First-principles data

When Sc3Rh3GeAs2(10-10) surface (P-62m) (Sc termination above As) is calculated with r²SCAN, the surface energy σ is 1.68 J/m^2.
We ran r²SCAN on B20 PtAl(210) surface (P213) and found that its surface energy σ is 1.85 J/m^2.
We ran r²SCAN on Ti3Al4C6(10-14) surface (R-3m) (a half-occupied layer of Ti termination above Al and 2 C) and found that its surface energy σ is 1.92 J/m^2.
When Pd2Ag(101) surface (I4/mmm) (Pd termination above Ag) is calculated with r²SCAN, the surface energy σ is 1.50 J/m^2.
We ran r²SCAN on PdNiGe2(010) surface (P21/m) (slab thickness = 3.5 Å) and found that its surface energy σ is 1.15 J/m^2.
When KZnAs(001) surface (P4/nmm) is calculated with r2SCAN+rVV10, the surface energy σ is 0.21 J/m^2.
When the (130) surface of Ti2TaO6 (C2/m) is calculated with r2SCAN+U, the surface energy σ is 1.16 J/m^2.
We ran r2SCAN+rVV10 on BaAc2GeSe2(001) surface (Pmma) and found that its surface energy σ is 0.41 J/m^2.
We ran r²SCAN on HfTi2Ni9(0001) surface (P63/mmc) (spin-unpolarized) and found that its surface energy σ is 2.35 J/m^2.
When Nd2Ni12P7(21-31) surface (P-6) (spin-unpolarized) is calculated with r²SCAN, the surface energy σ is 1.43 J/m^2.
We ran r²SCAN on ZnIn2SeS3(011) surface (P1) and found that its surface energy σ is 0.51 J/m^2.
When Sr2Pt3In4(10-10) surface (P-62m) (PtIn termination above Sr) is calculated with r²SCAN, the surface energy σ is 0.88 J/m^2.
When Ba8HfTi7O24(101) surface (I4mm) is calculated with r²SCAN, the surface energy σ is 1.30 J/m^2.
When NaCuSe2(001) surface (P21/c) is calculated with r²SCAN, the surface energy σ is 0.22 J/m^2.
We ran r2SCAN+rVV10 on AlTe(11-20) surface (R3m) and found that its surface energy σ is 0.70 J/m^2.
When Li2In3Ge3(0001) surface (P-3m1) is calculated with GGA-PBEsol, the surface energy σ is 0.53 J/m^2.
When Ti3Ni4Al2(0001) surface (P-3m1) (spin-unpolarized) is calculated with r²SCAN, the surface energy σ is 1.96 J/m^2.
When C2N2S(011) surface (Cmce) is calculated with r2SCAN+rVV10, the surface energy σ is 0.10 J/m^2.
When calcite-type InBO3(10-14) surface (O termination above InBO) is calculated with r²SCAN, the surface energy σ is 0.92 J/m^2.
When cotunnite-type SrH2(011) surface (Pnma) is calculated with r2SCAN+rVV10, the surface energy σ is 0.69 J/m^2.
We ran r²SCAN on hexagonal FeGe(10-11) surface (a half-occupied layer of Fe termination above Ge) and found that its surface energy σ is 1.51 J/m^2.
When the (001) surface of Na3ScF6 (P21/c) (ending in NaF over F) is calculated with r²SCAN, the surface energy σ is 0.50 J/m^2.
When WMoO6(011) surface (Amm2) is calculated with r²SCAN, the surface energy σ is 0.42 J/m^2.
We ran DFT-LDA on YbB12(001) surface (Fm-3m) (slab thickness = 11.2 Å) (remark: doubtful: it includes the strain energy of another functional's geometry) and found that its surface energy σ is 3.80 J/m^2.